We ran r²SCAN with spin–orbit coupling on electrons as charge carriers in Tl₂TiO₃ (Pnma, No. 62) and found that its (S²σ/τ)_max at room temperature subject to abs(S) ≥ 100 μV/K is 3.0 ×10¹⁰ W/(m K² s) and its (S²σ/τ)_max at T = 600 K subject to abs(S) ≥ 100 μV/K is 17 ×10¹⁰ W/(m K² s).